Simulation summary

According to r2SCAN meta-GGA, Ba₅Ga₂Sn (I4/mcm) has a net magnetic moment of 1.65 μB per formula unit. According to rev-vdW-DF2, BiMnO₃ (P4mm) has a total magnetic moment of 0.00 μB/formula unit. According to DFT (PBE), FeNi (Pm3̄m) has a net magnetic moment of 3.48 μB/formula unit. According to vdW-DF2, Co5CuAl6 (Cmmm) (remark: other calculations of this phase find no net moment) has a total spin moment of 0.86 μB per formula unit. According to r2SCAN meta-GGA, Sc₇O₂N₅ (P1̄) has a total spin moment of 0.00 μB/formula unit. According to r2SCAN meta-GGA, HfNi₂B₂ (C2/c) has a total magnetization per formula unit of 0.00 Bohr magnetons. At the r2SCAN meta-GGA level, Co4IrPt (P4/mmm) shows a net moment per formula unit of 9.58 μB. According to TM, Mn₉CoPt₂ (P3̄m1) (remark: not the ground state) has a magnetic moment per formula unit of 4.79 μB. According to r2SCAN meta-GGA, MgZnTeS (P3m1) has a total spin moment per formula unit of 0.00 μB. According to DFT (PBEsol), Fe₄PtNi₃ (P4/mmm) (remark: another spin order may be lower) has a magnetic moment of 12.69 μB per formula unit. At the r2SCAN meta-GGA level, EuYCuSeS₂ (Cmcm) shows a total spin moment per formula unit of 7.00 μB. According to r2SCAN+rVV10, Mn₃SnBi (Pnma) has a total spin moment of 0.00 μB/formula unit. According to r2SCAN+U, Pb2FeReO6 (Imma) has a M_tot of 0.00 μB per formula unit. According to r2SCAN meta-GGA, Co₂Ni₂AlIn₃ (I4mm) (remark: another spin order may be lower) has a net magnetic moment of 2.04 μB/formula unit. According to r2SCAN meta-GGA, TiMo₂B₂ (P4/mbm) has a net magnetic moment of 0.00 μB/formula unit. At the DFT (PBEsol) level, SrCuF4 (I4/mcm) shows a magnetic moment of 0.00 μB per formula unit. At the r2SCAN meta-GGA level, Co₄Al₃Si (P4/mmm) shows a magnetic moment of 1.57 μB per formula unit. According to r2SCAN meta-GGA, Ba₃AlSiH₅ (R3m) has a net moment of 0.00 μB/formula unit. At the r2SCAN+rVV10 level, MgNiO₂ (P4/mmm) shows a magnetic moment per formula unit of 0.00 μB. According to r2SCAN meta-GGA, MnIr₃ (P6₃/mmc) has a magnetic moment of 0.00 μB/formula unit. According to r2SCAN meta-GGA, LiMnInS₃ (R3m) has a net magnetic moment of 0.00 μB per formula unit. At the PBE+U level, Fe5BiO8 (R-3m) (remark: another spin order may be lower) shows a total spin moment of 2.95 μB/formula unit. According to r2SCAN meta-GGA, Nb₂Se (C2/m) has a net magnetic moment of 0.00 μB/formula unit. According to r2SCAN+U, AuTaWO₆ (C222₁) has a net moment of 0.00 μB/formula unit. According to r2SCAN+rVV10, TaSe₃ (P2₁/m) has a magnetic moment of 0.00 μB per formula unit. According to r2SCAN+rVV10, InRe₃Se₄Br₂ (P1̄) has a magnetic moment per formula unit of 0.00 μB. According to r2SCAN meta-GGA, Ta₃Ga₂N₂ (P6̄m2) has a magnetic moment of 0.00 μB per formula unit. At the r2SCAN meta-GGA level, jeppeite (K₂Ti₆O₁₃) shows a total spin moment per formula unit of 0.00 μB. At the r2SCAN meta-GGA level, TaCoAl (P6̄2m) shows a total magnetic moment of 1.00 μB/formula unit. At the r2SCAN meta-GGA level, TbCo2Ni3 (Cmmm) (remark: 4f moments left out) shows a net magnetic moment of 4.54 μB/formula unit. At the r2SCAN meta-GGA level, Ag₃HSe₂O₈ (P1̄) shows a total magnetic moment per formula unit of 0.00 μB. According to r2SCAN meta-GGA, MAB phase Mn₂AlB₂ has a magnetic moment of 0.00 μB/formula unit.